When RhFe₄ (space group I4/mmm, no. 139) is calculated with r2SCAN meta-GGA, the electric field gradient V_zz at Rh is 0.99 ×10²¹ V/m² and the Rh quadrupolar asymmetry parameter η_Q is 0.00.

We ran r2SCAN meta-GGA on AgPdMgBa (space group R3m, no. 160) and found that its electric field gradient V_zz at Ba is -9.24 ×10²¹ V/m², its Ba quadrupolar asymmetry parameter η_Q is 0.00, its magnitude of C_Q(Ba) is 52.7 MHz, its highest nuclear quadrupole resonance frequency of barium is 26.4 MHz, its electric field gradient V_zz at Mg is 2.52 ×10²¹ V/m² and its Mg quadrupolar asymmetry parameter η_Q is 0.00.